When amorphous Ba2La2O5 on GaN is calculated with dielectric-dependent PBE0 (remark: a learned potential made the glass), the calculated band gap of the dielectric is 4.245 eV.
We ran dielectric-dependent PBE0 on amorphous La0.8B0.2O1.5 deposited on 4H-SiC (remark: a learned potential made the glass) and found that its calculated band gap of the dielectric is 5.64 eV.
We ran dielectric-dependent PBE0 on amorphous Y0.7P0.3O1.8 deposited on GaN (remark: a learned potential made the glass) and found that its calculated band gap of the dielectric is 7.059 eV.
We ran dielectric-dependent PBE0 on amorphous Ca0.7Si0.3O1.3 deposited on GaN (remark: a learned potential made the glass) and found that its calculated band gap of the dielectric is 6.336 eV.
We ran dielectric-dependent PBE0 on amorphous La0.9Al0.1O1.5 deposited on GaN (remark: a learned potential made the glass) and found that its calculated band gap of the dielectric is 5.28 eV.